Simulation summary

Compound  Symmetry  Method  Remark  Result
Mn2PO3N  Cm  r²SCAN+rVV10  -  magnetic moment per formula unit 0.00 μB
Mg2Cu5O7  Imm2  GGA-PBEsol  another spin order may be lower  net moment 1.38 μB/formula unit
Mo3Co  P4/mmm  vdW-DF-C09  another spin order may be lower  total spin moment per formula unit 1.56 μB
NiNb2O6  P-1  HSE  -  total spin moment 2.00 μB/formula unit
SrUP2S8  P42/mbc  r²SCAN+rVV10  -  magnetic moment 2.00 μB per formula unit
Cu2Ni2O5  Pna21  r²SCAN+U  -  magnetic moment 0.00 μB per formula unit
K2RuCl6  P-3m1  r²SCAN  another spin order may be lower  total magnetic moment 2.00 μB per formula unit
CsCrAs2Te7  C2  SCAN  another spin order may be lower  magnetic moment 3.00 μB/formula unit
BaTi(AsO4)2  C2/m  r²SCAN+rVV10  -  total magnetic moment 0.00 μB per formula unit
ScPtAl  Pnma  GGA-PBEsol  -  total spin moment 0.00 μB per formula unit
CrH2P3O10  P21/c  r²SCAN+U  -  total magnetic moment 3.00 μB/formula unit
Co2NiCu2  I4mm  vdW-DF-cx  another spin order may be lower  magnetic moment 3.76 μB per formula unit